| formula | symmetry | functional | result |
|---|---|---|---|
| Cs2La2AsS2 | R-3m | optB86b-vdW | unit cell volume (hexagonal axes) 1578 Å³; number of formula units Z 6 |
| Cs2RuBr5Cl | I4mm | DFT (PBEsol) | volume of the unit cell 574.5 Å³; number of formula units Z 2 |